Calculated properties

[r2SCAN] Ni9Al3C (P4/mmm, No. 123): energy above hull (E_hull) = 55 meV/atom, cohesion energy = 4.97 eV atom⁻¹, total DOS at the Fermi energy = 0.57 per eV per atom, γ_bare = 17.4 mJ/(mol K²), density ρ = 7.37 g/cm^3